1. MgZnTeSe (space group R3m, #160): HSE06+D3 unit cell volume (hexagonal axes) 318.5 Å³, number of formula units Z 3
2. Lu5ScBi3Te3 (space group Cm, #8): hybrid DFT (HSE06) unit cell volume (Z = 2) 679.2 Å³
3. ordered HgSe0.5Te0.5 (space group I-42m, #121): DFT (PBEsol) unit cell volume (32 atoms) 1014 Å³, volume per atom 31.70 Å³
4. KNaSb2Se4 (space group P1, #1): r2SCAN+rVV10 unit cell volume 242.7 Å³, number of atoms in the cell 8
5. Ti4P5 (space group I4/m, #87): DFT (PBEsol) unit cell volume 287.4 Å³, number of atoms in the cell 18, volume per atom 15.97 Å³
6. zincblende gallium(III) antimonide (space group F-43m, #216): PBE+D3(BJ) unit cell volume (Z = 4) 235.1 Å³
7. Cd5MgSe4Te2 (space group P3m1, #156): DFT (r2SCAN) unit cell volume 366.0 Å³, number of formula units Z 1
8. NaUO3 (sodium uranate(V)) (space group Pnma, #62): r2SCAN+U unit cell volume 282.4 Å³, number of formula units Z 4
9. Sr2H3NO6 (space group P-62m, #189): PBE+D3 unit cell volume 135.7 Å³, number of formula units Z 1
10. Al2O3 (aluminium oxide) (space group C2/m, #12): DFT (r2SCAN) unit cell volume (Z = 4) 176.4 Å³
11. In4GaP4As (space group Imm2, #44): DFT (PBEsol) unit cell volume (20 atoms) 495.9 Å³
12. Sr3As4 (space group Fdd2, #43): r2SCAN+rVV10 unit cell volume 1583 Å³, number of atoms in the cell 56
13. In2Se3 (space group P-3m1): HSE06+D3 unit cell volume 123.5 Å³, number of atoms in the cell 5
14. Sr2SI2 (space group P-3m1, #164): vdW-DF2 unit cell volume 199.1 Å³, number of formula units Z 1
15. RuTeSe (space group P2/m, #10): DFT (r2SCAN) unit cell volume (Z = 2) 125.8 Å³
16. BaZnSi (space group P63/mmc): r2SCAN+rVV10 unit cell volume 159.1 Å³, number of formula units Z 2
17. Sn2AsS (space group R-3m, #166): DFT (r2SCAN) unit cell volume (hexagonal axes) 286.9 Å³, number of formula units Z 3
18. CsBr2F (space group P4/mmm, #123): r2SCAN+rVV10 unit cell volume (4 atoms) 128.5 Å³, volume per atom 32.13 Å³
19. LiCo2O3 (space group C2/m): r2SCAN+U unit cell volume 207.1 Å³, number of atoms in the cell 24
20. RbEuBr3 (space group Pnma, #62): DFT (r2SCAN) unit cell volume (Z = 4) 763.2 Å³
21. (NO2)BiF6 (space group Cmmm): r2SCAN+rVV10 unit cell volume (20 atoms) 271.2 Å³, volume per atom 13.56 Å³
22. Y6Au2Zn (space group Immm): DFT (r2SCAN) unit cell volume (36 atoms) 971.6 Å³
23. CaCuOS (space group Pmmm): DFT (PBE) unit cell volume (4 atoms) 67.13 Å³
24. Y2CuAgSn (space group Pm): SevenNet-0 (machine-learned potential) unit cell volume (Z = 1) 113.3 Å³, volume per atom 22.66 Å³